Computed values

Pd2SeS3 (Pc), sheet, 3 layers | r2SCAN+rVV10 | cleavage energy Ecl: 0.49 J/m^2
AgBrCl (Cm), 2D slab, 1L nanosheet | r2SCAN+D3(BJ) | cleavage energy Ecl: 0.29 J/m^2
WSSe (Pnnm), 2D slab, 3 monolayers | HSE06+D3 | cleavage energy Ecl: 0.39 J/m^2
PtZrSSe3 (Pm), 2D slab, 3 monolayers | r2SCAN+D3(BJ) | cleavage energy Ecl: 0.44 J/m^2
SnNbS2Se2 (C2/m), 2D slab, 1L nanosheet | r2SCAN+D3(BJ) | cleavage energy Ecl: 0.34 J/m^2
Sc2CF2 (R-3m), 2D slab, 1L nanosheet | SevenNet-l3i5+D3(BJ) (machine-learned potential) | cleavage energy Ecl: 0.65 J/m^2
Ti2Hf3Se10 (C2/m), 2D slab, 1L nanosheet | r2SCAN+D3(BJ) | cleavage energy Ecl: 0.37 J/m^2
Nb2Te (P4/nmm), 2D slab, 1L nanosheet | rVV10 | cleavage energy Ecl: 0.57 J/m^2
In2AlSe3 (P1), 2D slab, 2 monolayers | r2SCAN+D3(BJ) | cleavage energy Ecl: 0.25 J/m^2
ThCaBr6 (Pmma), 2D slab, 2 monolayers | r2SCAN+D3(BJ) (remark: doubtful: a label or description may not fit the structure that was computed) | cleavage energy Ecl: 0.24 J/m^2
Ga2Mg2S5 (P-3m1), 2D slab, 1L nanosheet | r2SCAN+rVV10 | cleavage energy Ecl: 0.26 J/m^2
Sn3MoHfSe10 (Cm), 2D slab, 2 monolayers | rVV10 | cleavage energy Ecl: 0.43 J/m^2